Calculated properties

RbAuMo2F6 (Fm-3m, #225) was studied in r²SCAN+U, where its net magnetic moment equals 0.39 μB per formula unit. Within r2SCAN meta-GGA, Ti3Cu4Al2 (P63/mcm, #193) is found to have a M_tot per f.u. of 4.30 μ_B. Within DFT (PBEsol), Fe4N (Pm-3m, #221) (remark: doubtful) is found to have a total spin moment of 7.89 μB per formula unit. Within r2SCAN meta-GGA, Ti5ON4 (R-3m, #166) is found to have a net magnetisation of 0.00 μB per formula unit. Hf2VAu (I4/mmm, #139) was studied in r2SCAN meta-GGA, where its net moment equals 2.22 μB/formula unit. Within DFT (PBE), HoNiC2 (Amm2, #38) (remark: 4f moments left out) is found to have a magnetic moment per formula unit of 0.00 μB. Within r2SCAN meta-GGA, Ta2Cr3Ga (R-3m, #166) is found to have a net moment of 0.00 μB/formula unit. Rb2HgAsBr6 (Fm-3m, #225) was studied in r²SCAN+rVV10, where its magnetic moment equals 0.00 μB/formula unit. Within PBE+U, K2CrF5 (C2/m) is found to have a total magnetic moment of 0.00 μB per formula unit. Hg3(BF4)AsTe (P3m1, #156) was studied in r²SCAN+rVV10, where its magnetic moment equals 0.00 μB per formula unit. Within r²SCAN+rVV10, CuBr (Fm-3m, #225) is found to have a magnetic moment per formula unit of 0.00 μB. Within r²SCAN+rVV10, Zn2GeSe4 (I-4) is found to have a magnetic moment per formula unit of 0.00 μB. Within r²SCAN+U, NaSrMnRuO6 (P1, #1) is found to have a total magnetic moment per formula unit of 0.00 μB. Fe9Co2Ni (P4/mmm) was studied in DFT (PBEsol) (remark: another spin order may be lower), where its M_tot per f.u. equals 26.50 μ_B. Ba8Bi7NiO24 (R-3, #148) was studied in r2SCAN meta-GGA, where its total spin moment equals 0.00 μB/formula unit. Within r²SCAN+U, CaCrRhO4 (Imma) (remark: the magnetic order is undecided) is found to have a net moment per formula unit of 3.00 μB. VCoNiIr (Pmmm, #47) was studied in r2SCAN meta-GGA, where its magnetic moment equals 0.85 μB per formula unit. Eu2BN2I (P21/m) was studied in PBE+U, where its total magnetic moment per formula unit equals 14.00 μB. Within r²SCAN+U+rVV10, CrF5 (Pbcm, #57) is found to have a net moment per formula unit of 0.00 μB. Within r2SCAN meta-GGA, Fe4GeAs3 (Pm, #6) is found to have a net moment per formula unit of 0.00 μB. Within HSE06+D3, Mg2TeSe (R3m) is found to have a total magnetic moment of 0.00 μB per formula unit. Li2MnSiO4 (Pmn21, #31) was studied in DFT (PBE), where its magnetic moment equals 0.00 μB per formula unit. Within r2SCAN meta-GGA, V6Mn2Al (C2/m, #12) is found to have a magnetic moment per formula unit of 0.00 μB. CsFeO3 (Pbcm, #57) was studied in r2SCAN meta-GGA (remark: the magnetic order is undecided), where its magnetic moment equals 0.00 μB/formula unit.